Calculated properties

strained cells' levels (r²SCAN, without spin-orbit coupling) run on NaGaSb4 (Pnma), temperature: 600, bands: hse06, carriers: electrons, doping: 19 finished: electrons' deformation potential = 2.8 eV